CaNb2O3(PO4)2 in C2/c was studied in r2SCAN shifted to the HSE06 gap, where its direct absorption onset at α = 1 μm⁻¹ equals 4.37 eV, its calculated absorption onset relative to the band gap equals 0.23 eV, its direct absorption onset at α = 10 μm⁻¹ equals 4.55 eV, its α_direct at λ = 589 nm equals 0.00 per μm and its η_max of an ideal 0.5 μm thick solar cell (direct transitions only) equals 0.0 %.